{"formula": "BiCdCsBr6", "sg": "P312", "xc": "DFT (r2SCAN)", "volume of the unit cell [Å³]": 377.7, "number of formula units Z": 1}
{"formula": "Mn3Nb2Sc", "sg": "P4/mmm", "xc": "DFT (r2SCAN)", "remark": "doubtful: the run may have ended in a false, metastable or unconverged electronic or spin state", "cell volume (Z = 1) [Å³]": 91.06}
{"formula": "tungsten diarsenide (WAs2)", "sg": "I4/mcm", "xc": "SevenNet-l3i5 (machine-learned potential)", "volume of the conventional unit cell [Å³]": 203.5, "number of formula units Z": 4, "volume per atom [Å³]": 16.96}
{"formula": "Ti2TaC3", "sg": "P-6m2", "xc": "SevenNet-l3i5 (machine-learned potential)", "cell volume [Å³]": 131.9, "number of formula units Z": 2, "volume per atom [Å³]": 10.99}
{"formula": "Al3CuY2", "sg": "P3m1", "xc": "SG4", "unit-cell volume (6 atoms) [Å³]": 120.5}
{"formula": "GeI2", "sg": "P63mc", "xc": "r2SCAN+D4", "unit cell volume (6 atoms) [Å³]": 217.7}
{"formula": "In4AlP4As", "sg": "Imm2", "xc": "DFT (PBE)", "volume of the unit cell [Å³]": 515.2, "number of formula units Z": 2, "volume per atom [Å³]": 25.76}
{"formula": "La3PdAg3", "sg": "Imm2", "xc": "DFT (r2SCAN)", "unit cell volume (14 atoms) [Å³]": 374.4, "volume per atom [Å³]": 26.74}
{"formula": "SnNi6Ta", "sg": "P4/mmm", "xc": "hybrid DFT (HSE06)", "conventional cell volume (8 atoms) [Å³]": 97.89}
{"formula": "LiMg5Ni2O8", "sg": "Immm", "xc": "r2SCAN+U", "conventional cell volume [Å³]": 289.9, "number of formula units Z": 2, "volume per atom [Å³]": 9.060}
{"formula": "Al3LaTe6", "sg": "C2/m", "xc": "r2SCAN+rVV10", "cell volume [Å³]": 1318, "number of atoms in the cell": 40}
{"formula": "TiHfMnIn2S6", "sg": "C2", "xc": "SevenNet-l3i5 (machine-learned potential)", "volume of the unit cell [Å³]": 503.9, "number of formula units Z": 2}
{"formula": "L12 trinickel aluminide", "xc": "DFT (LDA)", "unit cell volume (4 atoms) [Å³]": 42.18}
{"formula": "Zn2CuCaSe4", "sg": "I-42m", "xc": "DFT (r2SCAN)", "volume of the unit cell [Å³]": 399.0, "number of atoms in the cell": 16, "volume per atom [Å³]": 24.94}
{"formula": "HAlO2", "sg": "Cmc2_1", "xc": "PBE+D3", "unit-cell volume [Å³]": 127.7, "number of atoms in the cell": 16}
{"formula": "RhRb2S2", "sg": "Immm", "xc": "r2SCAN+rVV10", "unit cell volume (10 atoms) [Å³]": 257.5, "volume per atom [Å³]": 25.75}